Calculated properties

WMo3N4 (tungsten molybdenum nitride) (Cmm2, No. 35) by HSE12+SOC → computed E_gap 0.00 eV